Simulation summary

Q: What does r2SCAN+U give for monoclinic Co1 F5 Ga1 (C2/c)?
A: The electrons per atom (filled shells, Co 3d) is 7.1, the band centre from the valence band top (filled shells, Co 3d) is -2.14 eV, the electrons per atom (filled shells, Ga 4s) is 0.4, the band centre from the valence band top (filled shells, Ga 4s) is -7.43 eV, the electrons per atom (filled shells, Ga 4p) is 0.5 and the band centre from the valence band top (filled shells, Ga 4p) is -5.18 eV.

Task: estimate the r2SCAN meta-GGA result for hexagonal Ag3 Ca5 (P63/mcm).
Answer: electrons per atom (filled shells, Ag 4d) 9.9 and band centre from the Fermi level (filled shells, Ag 4d) -5.09 eV

Q: What does r2SCAN+rVV10 give for tetragonal Cl10 Cs3 N1 Re2 (I4/mmm)?
A: The electrons per atom (filled shells, Cs 5p) is 6.0, the band centre from the valence band top (filled shells, Cs 5p) is -6.70 eV, the electrons per atom (filled shells, Re 5d) is 4.8, the band centre from the valence band top (filled shells, Re 5d) is -3.48 eV, the electrons per atom (filled shells, N 2p) is 3.6 and the band centre from the valence band top (filled shells, N 2p) is -4.51 eV.

Task: estimate the r2SCAN+rVV10 result for ThSb (Pm-3m).
Answer: electrons per atom (filled shells, Th 6d) 2.8, electrons per atom (filled shells, Th 5f) 0.5, band centre from the Fermi level (filled shells, Th 5f) -1.55 eV, electrons per atom (filled shells, Sb 5s) 1.5, band centre from the Fermi level (filled shells, Sb 5s) -9.27 eV and electrons per atom (filled shells, Sb 5p) 3.5

Task: estimate the r2SCAN meta-GGA result for Sc4Ni2IrCu (R-3m).
Answer: electrons per atom (filled shells, Sc 3d) 1.9, band centre from the Fermi level (filled shells, Sc 3d) -2.31 eV, electrons per atom (filled shells, Ni 3d) 8.9, band centre from the Fermi level (filled shells, Ni 3d) -1.96 eV, electrons per atom (filled shells, Ir 5d) 8.1 and band centre from the Fermi level (filled shells, Ir 5d) -3.11 eV

Q: What does r2SCAN+rVV10 give for triclinic C22H24Cl2Cu2F2N4O12 (P-1)?
A: The electrons per atom (filled shells, C 2p) is 2.6, the band centre from the valence band top (filled shells, C 2p) is -5.79 eV, the electrons per atom (filled shells, O 2p) is 4.7, the band centre from the valence band top (filled shells, O 2p) is -4.34 eV, the electrons per atom (filled shells, Cl 3p) is 1.4 and the band centre from the valence band top (filled shells, Cl 3p) is -8.59 eV.

Task: estimate the r2SCAN meta-GGA result for tetragonal Cl2 K5 Na1 O12 S4 (P4/mnc).
Answer: electrons per atom (filled shells, O 2p) 4.9 and band centre from the valence band top (filled shells, O 2p) -2.90 eV

Q: What does r2SCAN+rVV10 give for monoclinic C7H4FO5PZn2 (P21/c)?
A: The electrons per atom (filled shells, P 3p) is 1.3, the band centre from the valence band top (filled shells, P 3p) is -5.53 eV, the electrons per atom (filled shells, O 2p) is 5.0, the band centre from the valence band top (filled shells, O 2p) is -3.23 eV, the electrons per atom (filled shells, F 2p) is 5.8 and the band centre from the valence band top (filled shells, F 2p) is -3.71 eV.

Task: estimate the r2SCAN+rVV10 result for trigonal Au2 Pd1 Sb6 (P-31m).
Answer: electrons per atom (filled shells, Pd 4d) 9.3, band centre from the Fermi level (filled shells, Pd 4d) -3.68 eV, electrons per atom (filled shells, Au 5d) 9.5, band centre from the Fermi level (filled shells, Au 5d) -5.55 eV, electrons per atom (filled shells, Sb 5s) 1.8 and band centre from the Fermi level (filled shells, Sb 5s) -9.41 eV

Q: What does r2SCAN meta-GGA give for monoclinic Na1 P2 S6 Sb1 (P21/c)?
A: The electrons per atom (filled shells, Sb 5s) is 1.9, the band centre from the valence band top (filled shells, Sb 5s) is -7.82 eV, the electrons per atom (filled shells, Sb 5p) is 2.2, the electrons per atom (filled shells, P 3p) is 2.9, the electrons per atom (filled shells, S 3p) is 4.6 and the band centre from the valence band top (filled shells, S 3p) is -2.32 eV.

Q: What does r2SCAN+rVV10 give for monoclinic Na1 Se6 Th2 Tl3 (C2/m)?
A: The electrons per atom (filled shells, Tl 6s) is 1.9, the band centre from the valence band top (filled shells, Tl 6s) is -4.47 eV, the electrons per atom (filled shells, Tl 6p) is 0.9, the electrons per atom (filled shells, Th 6d) is 2.3, the electrons per atom (filled shells, Th 5f) is 0.6 and the band centre from the valence band top (filled shells, Th 5f) is -1.56 eV.

Q: What does r2SCAN+U give for clinopyroxene LiGe2VO6?
A: The electrons per atom (filled shells, Ge 4s) is 0.5, the band centre from the valence band top (filled shells, Ge 4s) is -9.05 eV, the electrons per atom (filled shells, Ge 4p) is 1.0, the band centre from the valence band top (filled shells, Ge 4p) is -5.96 eV, the electrons per atom (filled shells, V 3d) is 3.1 and the band centre from the valence band top (filled shells, V 3d) is -2.11 eV.

Task: estimate the r2SCAN meta-GGA result for cubic Al1 Cr1 Ni1 Ru1 (F-43m).
Answer: electrons per atom (filled shells, Cr 3d) 5.0, band centre from the Fermi level (filled shells, Cr 3d) -2.32 eV, electrons per atom (filled shells, Ni 3d) 8.8, band centre from the Fermi level (filled shells, Ni 3d) -2.63 eV, electrons per atom (filled shells, Ru 4d) 7.5 and band centre from the Fermi level (filled shells, Ru 4d) -3.00 eV

Task: estimate the r2SCAN+rVV10 result for orthorhombic Bi4 K1 S6 (Cmcm).
Answer: electrons per atom (filled shells, K 3p) 6.0, band centre from the Fermi level (filled shells, K 3p) -14.34 eV, electrons per atom (filled shells, Bi 6s) 1.9, band centre from the Fermi level (filled shells, Bi 6s) -11.41 eV, electrons per atom (filled shells, Bi 6p) 2.3 and electrons per atom (filled shells, S 3p) 4.7

Task: estimate the r2SCAN meta-GGA result for CaTaBO5 (C2/c).
Answer: electrons per atom (filled shells, Ta 5d) 2.4, band centre from the valence band top (filled shells, Ta 5d) -3.87 eV, electrons per atom (filled shells, B 2p) 1.0, band centre from the valence band top (filled shells, B 2p) -4.75 eV, electrons per atom (filled shells, O 2p) 5.0 and band centre from the valence band top (filled shells, O 2p) -2.42 eV

Q: What does r2SCAN meta-GGA give for orthorhombic Cu1 Ge4 La2 Pt1 (Amm2)?
A: The electrons per atom (filled shells, Cu 3d) is 9.7, the band centre from the Fermi level (filled shells, Cu 3d) is -3.65 eV, the electrons per atom (filled shells, Ge 4s) is 1.4, the band centre from the Fermi level (filled shells, Ge 4s) is -8.84 eV, the electrons per atom (filled shells, Ge 4p) is 2.8 and the band centre from the Fermi level (filled shells, Ge 4p) is -3.24 eV.

Task: estimate the r2SCAN meta-GGA result for Zr2Ni3Si5 (Ibam).
Answer: electrons per atom (filled shells, Zr 4d) 3.3, band centre from the Fermi level (filled shells, Zr 4d) -3.29 eV, electrons per atom (filled shells, Ni 3d) 8.9, band centre from the Fermi level (filled shells, Ni 3d) -3.47 eV, electrons per atom (filled shells, Si 3p) 2.9 and band centre from the Fermi level (filled shells, Si 3p) -5.17 eV

Q: What does r2SCAN+rVV10 give for orthorhombic Bi2 Cs2 S5 Zn1 (Pnma)?
A: The electrons per atom (filled shells, Cs 5p) is 6.0, the band centre from the valence band top (filled shells, Cs 5p) is -7.95 eV, the electrons per atom (filled shells, Bi 6s) is 2.0, the band centre from the valence band top (filled shells, Bi 6s) is -9.64 eV, the electrons per atom (filled shells, Bi 6p) is 2.2 and the electrons per atom (filled shells, Zn 3d) is 10.

Task: estimate the r2SCAN meta-GGA result for cubic Ir4 La3 Sn4 (I-43m).
Answer: electrons per atom (filled shells, Sn 5s) 1.4, band centre from the Fermi level (filled shells, Sn 5s) -8.53 eV, electrons per atom (filled shells, Sn 5p) 2.7 and band centre from the Fermi level (filled shells, Sn 5p) -3.67 eV

Task: estimate the r2SCAN+rVV10 result for rhombohedral C1 S3 Te3 Y8 (R-3m).
Answer: electrons per atom (filled shells, Y 4d) 2.2, electrons per atom (filled shells, C 2p) 3.3, band centre from the Fermi level (filled shells, C 2p) -2.56 eV, electrons per atom (filled shells, Te 5s) 1.6, band centre from the Fermi level (filled shells, Te 5s) -12.45 eV and electrons per atom (filled shells, Te 5p) 4.5

Q: What does r2SCAN meta-GGA give for monoclinic Ba1 La2 O10 Ti3 (P21/m)?
A: The electrons per atom (filled shells, Ba 5p) is 5.9, the band centre from the valence band top (filled shells, Ba 5p) is -10.34 eV, the electrons per atom (filled shells, La 5d) is 1.1, the band centre from the valence band top (filled shells, La 5d) is -2.56 eV, the electrons per atom (filled shells, La 4f) is 0.2 and the band centre from the valence band top (filled shells, La 4f) is -1.50 eV.

Task: estimate the r2SCAN meta-GGA result for tetragonal Cu1 Ge1 La1 N1 (P4/nmm).
Answer: electrons per atom (filled shells, La 5d) 1.7, band centre from the Fermi level (filled shells, La 5d) -3.16 eV, electrons per atom (filled shells, La 4f) 0.2, band centre from the Fermi level (filled shells, La 4f) -2.27 eV, electrons per atom (filled shells, Cu 3d) 9.7 and band centre from the Fermi level (filled shells, Cu 3d) -3.60 eV

Task: estimate the r2SCAN+rVV10 result for monoclinic Br3 C2 Ce2 I2 Sm2 (C2/m).
Answer: electrons per atom (filled shells, Ce 5d) 1.8, band centre from the Fermi level (filled shells, Ce 5d) -3.43 eV, electrons per atom (filled shells, Ce 4f) 1.2, band centre from the Fermi level (filled shells, Ce 4f) -0.56 eV, electrons per atom (filled shells, Sm 5d) 2.1 and band centre from the Fermi level (filled shells, Sm 5d) -3.74 eV

Q: What does r2SCAN meta-GGA give for monoclinic Ac1 Br1 Cr1 O4 (C2/m)?
A: The electrons per atom (filled shells, Br 4p) is 5.3, the band centre from the valence band top (filled shells, Br 4p) is -1.14 eV, the electrons per atom (filled shells, O 2p) is 4.6 and the band centre from the valence band top (filled shells, O 2p) is -3.70 eV.

Q: What does r2SCAN meta-GGA give for monoclinic Au5 Ba12 Rh2 (C2/m)?
A: The electrons per atom (filled shells, Ba 5p) is 6.0, the band centre from the Fermi level (filled shells, Ba 5p) is -14.31 eV, the electrons per atom (filled shells, Rh 4d) is 9.1, the band centre from the Fermi level (filled shells, Rh 4d) is -1.76 eV, the electrons per atom (filled shells, Au 5d) is 9.8 and the band centre from the Fermi level (filled shells, Au 5d) is -4.73 eV.

Task: estimate the r2SCAN+rVV10 result for monoclinic Rb3 Si1 Te3 (C2/m).
Answer: electrons per atom (filled shells, Rb 4p) 6.0, band centre from the valence band top (filled shells, Rb 4p) -11.07 eV, electrons per atom (filled shells, Si 3p) 2.5, electrons per atom (filled shells, Te 5s) 1.8, band centre from the valence band top (filled shells, Te 5s) -9.99 eV and electrons per atom (filled shells, Te 5p) 4.9

Q: What does r2SCAN meta-GGA give for monoclinic N6 Na3 Np2 V1 (C2/m)?
A: The electrons per atom (filled shells, N 2p) is 3.9 and the band centre from the valence band top (filled shells, N 2p) is -3.07 eV.

Task: estimate the r2SCAN meta-GGA result for cubic Ru3 Sm2 Sn5 (I-43m).
Answer: electrons per atom (filled shells, Sm 5d) 2.3, band centre from the Fermi level (filled shells, Sm 5d) -2.40 eV, electrons per atom (filled shells, Ru 4d) 7.5, band centre from the Fermi level (filled shells, Ru 4d) -1.81 eV, electrons per atom (filled shells, Sn 5s) 1.3 and band centre from the Fermi level (filled shells, Sn 5s) -7.41 eV

Task: estimate the r2SCAN meta-GGA result for HgPd2PtO6 (Cmmm).
Answer: electrons per atom (filled shells, Hg 5d) 9.9, band centre from the Fermi level (filled shells, Hg 5d) -5.86 eV, electrons per atom (filled shells, Pd 4d) 8.0, band centre from the Fermi level (filled shells, Pd 4d) -4.46 eV, electrons per atom (filled shells, Pt 5d) 8.1 and band centre from the Fermi level (filled shells, Pt 5d) -3.25 eV

Task: estimate the r2SCAN meta-GGA result for tetragonal Mn1 Pt6 Sb1 (P4/mmm).
Answer: electrons per atom (filled shells, Sb 5p) 3.0 and band centre from the Fermi level (filled shells, Sb 5p) -5.83 eV

Task: estimate the r2SCAN meta-GGA result for monoclinic Al3 N3 V4 Zr2 (C2/c).
Answer: electrons per atom (filled shells, Zr 4d) 2.9, band centre from the Fermi level (filled shells, Zr 4d) -2.84 eV, electrons per atom (filled shells, V 3d) 3.8, band centre from the Fermi level (filled shells, V 3d) -2.41 eV, electrons per atom (filled shells, Al 3p) 2.5 and band centre from the Fermi level (filled shells, Al 3p) -3.45 eV

Task: estimate the r2SCAN+rVV10 result for monoclinic Bi1 In3 Sn1 (C2/m).
Answer: electrons per atom (filled shells, In 5s) 1.3, band centre from the Fermi level (filled shells, In 5s) -4.91 eV, electrons per atom (filled shells, In 5p) 1.8, band centre from the Fermi level (filled shells, In 5p) -3.44 eV, electrons per atom (filled shells, Sn 5s) 1.5 and band centre from the Fermi level (filled shells, Sn 5s) -6.86 eV